Simulation summary

C8Ga4Nb9 (R-3m, no. 166)
functional: DFT-r2SCAN
cell volume (hexagonal axes, Z = 3): 821.5 Å³
volume per atom: 13.04 Å³

Ca2SeTe (R3m, no. 160)
functional: rSCAN
cell volume (hexagonal axes): 355.2 Å³
number of atoms in the cell: 12

CMoV (I-42d, no. 122)
functional: r2SCAN+SOC
cell volume (24 atoms): 285.3 Å³

CdCl2S4SnTi (P3m1, no. 156)
functional: r2SCAN+rVV10
cell volume (Z = 1): 200.7 Å³

O2Zr (C2/c, no. 15)
functional: DFT-r2SCAN
cell volume: 367.4 Å³
number of atoms in the cell: 24
volume per atom: 15.31 Å³

Cs5IrO6 (C2/m, no. 12)
functional: DFT-r2SCAN
cell volume: 527.3 Å³
number of formula units Z: 2

BaMg2Ag3 (P4/mmm)
functional: PET-OMat-S (machine-learned potential)
cell volume: 139.3 Å³
number of formula units Z: 1
volume per atom: 23.22 Å³

Co3NiSn2 (P-3m1, no. 164)
functional: DFT-r2SCAN
cell volume: 83.46 Å³
number of atoms in the cell: 6